Simulation summary

Crystal & Symmetry & System & Method & Remark & Result \\
\hline
HoMnB4 & Pbam, #55 & - & r2SCAN & - & states at the Fermi level 0.29 per eV per atom \\
Sc6CrBi2 & P-62m, #189 & - & r2SCAN & - & volume 23.9 Å³/atom \\
Na2Mn(NH2)4 & P21/c, #14 & - & r2SCAN & - & field gradient Vzz (Mn) -3.95 ×10²¹ V/m²; field gradient's asymmetry (Mn) 0.62; quadrupole coupling size (Mn) 31.6 MHz; highest NQR line (Mn) 8.89 MHz \\
InSn2Bi & P4/mmm, #123 & - & r2SCAN+rVV10 & - & field gradient Vzz (In) -0.60 ×10²¹ V/m²; field gradient's asymmetry (In) 0.00; quadrupole coupling size (In) 11.1 MHz; highest NQR line (In) 1.85 MHz; field gradient Vzz (Sn) -2.27 ×10²¹ V/m²; field gradient's asymmetry (Sn) 0.90 \\
K2VAs2 & Ibam, #72 & - & r2SCAN+rVV10 & - & electron effective mass 0.31 m_e \\
Ba2Zn3Ge5 & Ibam & (101) surface & the study of adsorption in HSE06+D4 (starting from r2SCAN's structures) & - & adsorption energy of H by HSE06+D4 -0.24 eV \\
CuAl3 & P4/nmm, #129 & - & PBEsol & - & density of states within about 0.2 eV of the Fermi level 0.336 states/eV per atom \\
V3Mo3Si2 & R32, #155 & 1 + 1 superlattice & rVV10 & - & density of states within about 0.4 eV of the Fermi level 0.511 states/eV per atom \\
Sr3Se2S & P-3m1 & - & r2SCAN+rVV10 & - & volume 29.3 Å³/atom \\
As2TeSe2 & C2/m, #12 & Te-on-As antisite, site 4i at 0.12 0 0.43 & DD-RSH-CAM & The perfect crystal gains by a distortion that a defect or a carrier set off in another calculation, so it is probably unstable at 0 K, and these numbers are for the undistorted form & transition level below conduction band (+1/-1) 0.23 eV \\
Fm-3m Al(110) on P-3m1 CaCd2P2(10-11), fit 3 & - & - & r2SCAN+rVV10 & this method failed a lab check: work of separation & work of separation 0.911 J/m² \\
LiBa3PtO6 & R-3c, #167 & - & r2SCAN & - & volume 15.5 Å³/atom \\
a-As9Se91 (at.%) & - & - & r2SCAN+rVV10 & a learned potential made the glass & harmonic heat capacity (500 K) 0.312 J/(g K); harmonic heat capacity (600 K) 0.314 J/(g K) \\
B3As2Sb & Imm2, #44 & - & PBEsol & doubtful & static dielectric constant 10.9 \\
Y4CoSn8 & Pmm2 & - & r2SCAN & - & mean Bader charge (Y) 1.58 e; mean Bader charge (Co) -0.65 e; mean Bader charge (Sn) -0.71 e \\
MgCu2GeSe4 & I-42m, #121 & neutral Cu-on-Mg antisite, 32-atom cell, from the pure elements & r2SCAN & - & formation energy 2.30 eV \\